DFT results

1. LiScSn2O6 in R3, -2.4% uniaxial strain along [0001]: DFT-PBEsol lowest optical phonon frequency at Γ (imaginary shown as negative) 174.8 cm^-1
2. Sr4Cu2O7 in P21/c: DFT-r2SCAN average second-order on-site IFC of Sr atoms 124 N/m, average second-order on-site IFC of Cu atoms 359 N/m, average second-order on-site IFC of O atoms 151 N/m
3. Sr8Sb4OF2 in I4/mmm: r2SCAN+rVV10 E_above_hull 17 meV atom⁻¹, cohesive energy of the solid 4.22 eV/atom, mass density 4.79 g/cm3, energy of formation including the spin-orbit interaction -2.131 eV/atom
4. NiSbO4 in I41md: DFT-r2SCAN shear modulus of elasticity 93 GPa, elastic modulus 242 GPa
5. B in place of Si at the interface of NiSi2(111) on Si(111), type B, 1.95×10¹⁴ per cm²: DFT-r2SCAN (remark: a lone dopant may differ; an idealized interface; this method failed its lab check) relative energy (Si site in bulk-like NiSi2 vs. main interface site) 0.59 eV
6. Nb2GaSb3 in P-4m2: DFT-HSE06 lowest optical phonon frequency at Γ (imaginary shown as negative) 93.29 cm^-1
7. Hf2Zr6Co3Au in C222: DFT-r2SCAN largest magnetic moment from the spin density integrated over an atomic sphere 1.19 μ_B
8. K2Sn2Se5 in C2/c, at 300 K: r2SCAN+rVV10 wavenumber below which modes carry 50% of the heat in a polycrystal with 100 nm grains 27 cm^-1, wavenumber below which modes carry 90% of the heat in a polycrystal with 100 nm grains 97 cm^-1
9. PtSeTe in P63mc: DFT-r2SCAN (remark: doubtful: it includes the strain energy of another functional's geometry) formation enthalpy -0.07 eV/atom
10. LaIr2Ge in I41/amd: DFT-r2SCAN (remark: metallic, and in good metals electrons carry most of the heat) B/G 2.63, longitudinal sound velocity 4.38 km/s, S-wave velocity V_S 2.20 km/s, average sound velocity 2.47 km/s, Debye temperature θ_D 272 K, κ_ph,min 0.67 W m-1 K-1
11. Sr6ScAl(BO3)6 in R-3: DFT-r2SCAN bulk modulus B 99 GPa
12. Au2PdSn in F-43m: DFT-r2SCAN average Bader volume per Au atom 19.0 Å3, average Bader volume per Pd atom 17.0 Å3, average Bader volume per Sn atom 17.0 Å3